At the r²SCAN+rVV10 level, CsAgPuSeS2 (P21/m) shows a transport spin polarization of 45 %.

At the r²SCAN level, Cs3K2ScF9 (P-3m1) shows a transport spin polarization of -100 %.